Simulation summary

Formula  Space group  Functional  Result
Al₄GaAs₂Sb₃  Cm  DFT-PBEsol  unit cell volume 530.7 Å³; number of formula units Z 2
Au5FCl4  I4/mmm  SevenNet-l3i5+D3(BJ) (machine-learned potential)  unit cell volume (20 atoms) 511.4 Å³
CaCuZn₁₁  C2/m  DFT-r2SCAN  unit cell volume 391.8 Å³; number of atoms in the cell 26
Tb₃Ga₅O₁₂  Ia-3d  DFT-r2SCAN  unit cell volume 1876 Å³; number of atoms in the cell 160
Cd₄Au₄InSn₃  P-43m  PET-OMat-S (machine-learned potential)  unit cell volume 290.1 Å³; number of formula units Z 1
BaO6Br2  C2/c  DFT-HSE06  unit cell volume (Z = 4) 677.7 Å³
PuAmO3  Pnma  DFT-r2SCAN  unit cell volume 310.2 Å³; number of atoms in the cell 20; volume per atom 15.51 Å³
V₃WTi₂C₆  C2/m  DFT-r2SCAN  unit cell volume 229.2 Å³; number of formula units Z 2; volume per atom 9.550 Å³
ZnSiBi2  I-42d  DFT-HSE06  unit cell volume (Z = 4) 490.0 Å³
SnGe₂STe₂  Cm  MACE-MPA-0 (machine-learned potential)  unit cell volume (12 atoms) 335.5 Å³
Fe₂Be₃B  P6₃/mmc  DFT-r2SCAN  unit cell volume 97.32 Å³; number of formula units Z 2
wurtzite GaP  P6₃mc  DFT-PBEsol  unit cell volume (4 atoms) 80.25 Å³
Ca₂MgZn₄Si₃  P-4m2  DFT-r2SCAN  unit cell volume (10 atoms) 184.3 Å³
Cr3B4  Immm  LAK  unit cell volume (Z = 2) 119.1 Å³; volume per atom 8.510 Å³
ScTlTe₃  Cmc2₁  r²SCAN+D3(BJ)  unit cell volume (Z = 4) 666.7 Å³
Mg3Ga  R-3m  PET-OMAD-S (machine-learned potential)  unit cell volume (hexagonal axes) 958.5 Å³; number of formula units Z 12
CaZnSeTe  R3m  vdW-DF3-opt1  unit cell volume (hexagonal axes) 369.4 Å³; number of formula units Z 3
YP  Fm-3m  DFT-r2SCAN  unit cell volume 183.5 Å³; number of formula units Z 4; volume per atom 22.94 Å³
Sr4Mn2O7  Amm2  r²SCAN+U  unit cell volume 384.0 Å³; number of formula units Z 2
LiGdMo₂O₈  P2/c  DFT-r2SCAN  unit cell volume (Z = 2) 295.0 Å³
Co₂AsTe₂  P6₃/mmc  r²SCAN+rVV10  unit cell volume 189.8 Å³; number of formula units Z 2
SrSn2Bi  P4/mmm  PET-MAD-S 1.6 (machine-learned potential)  unit cell volume (Z = 1) 119.0 Å³
DyPdSi  Pnma  DFT-r2SCAN  unit cell volume (Z = 4) 223.6 Å³
Os₃Ir₇Al₁₁  R3m  DFT-r2SCAN  unit cell volume (hexagonal axes) 873.2 Å³; number of formula units Z 3
Ga₂Te₃  Cc  DFT-r2SCAN  unit cell volume 646.4 Å³; number of formula units Z 4
CaHfO₃  R-3  SevenNet-l3i5 (machine-learned potential)  unit cell volume (hexagonal axes) 413.8 Å³; number of atoms in the cell 30; volume per atom 13.79 Å³
Mg3Au  P63/mmc  DFT-PBEsol  unit cell volume (Z = 2) 158.8 Å³
B2 RhAl  Pm-3m  LAK  unit cell volume 27.07 Å³; number of formula units Z 1
Ag₂CdSnS₄  Pm  DFT-r2SCAN  unit cell volume (8 atoms) 198.6 Å³
Al₄GeO₄  Cmc2₁  DFT-HSE06  unit cell volume (Z = 4) 561.5 Å³; volume per atom 15.60 Å³
BaSrCo4O8  P-3  MACE-MPA-0 (machine-learned potential)  unit cell volume 207.8 Å³; number of atoms in the cell 14
PtMnSb  F-43m  DFT-r2SCAN  unit cell volume 239.8 Å³; number of formula units Z 4